Crystal	Space group	System	Theory	Adsorption energy E_ads of F at the r2SCAN level [eV]
Cu₂NiO₄	C2/m, #12	(100)-oriented surface, slab: large	r2SCAN meta-GGA	2.27